DFT (r2SCAN) predicts that Cr3Si-type Mo3Pt has a volume of the unit cell (Z = 2) of 124.2 Å³.
MACE-MPA-0 (machine-learned potential) predicts that Na2GaAlO4 (#82) has a volume of the unit cell of 210.9 Å³, a number of atoms in the cell of 16 and a volume per atom of 13.18 Å³.
HSEsol predicts that Li5GaSe4 (#121) has a volume of the unit cell (20 atoms) of 395.0 Å³ and a volume per atom of 19.75 Å³.
rev-vdW-DF2 gives Al3Se4 (#12) a volume of the unit cell of 298.2 Å³, a number of formula units Z of 2 and a volume per atom of 21.30 Å³.
MACE-MPA-0 (machine-learned potential) predicts that Ta4VFe3 (#139) has a volume of the unit cell of 470.9 Å³ and a number of formula units Z of 4.
PET-OMat-S (machine-learned potential) predicts that In3As2Sb (#119) has a volume of the unit cell of 382.7 Å³, a number of formula units Z of 2 and a volume per atom of 31.90 Å³.
r2SCAN+rVV10 predicts that ScAlN2 (Pna21) has a volume of the unit cell of 192.7 Å³, a number of atoms in the cell of 16 and a volume per atom of 12.05 Å³.
r2SCAN+D3(BJ)-ATM predicts that Zr3Au3Cu2 (#189) has a volume of the unit cell (8 atoms) of 142.6 Å³.
r2SCAN+rVV10 predicts that RbZnSb (#129) has a volume of the unit cell of 181.6 Å³ and a number of formula units Z of 2.
r2SCAN+rVV10 gives Sc2RhTa3O6F12 (#147) a volume of the unit cell (Z = 1) of 326.6 Å³.
DFT (PBEsol) gives CrOs3Al2 (Cmmm) a volume of the unit cell (12 atoms) of 158.3 Å³ and a volume per atom of 13.19 Å³.
DFT (r2SCAN) gives Ti6In2O (#123) a volume of the unit cell of 144.6 Å³ and a number of atoms in the cell of 9.